Task: estimate the r²SCAN result for Ga2BN2P (space group Imm2, #44) ([001] axis strained uniaxially by +1%).
Answer: maximum first-shell bond length around phosphorus 1.992 Å and mean strain normal to the load axis -0.281 %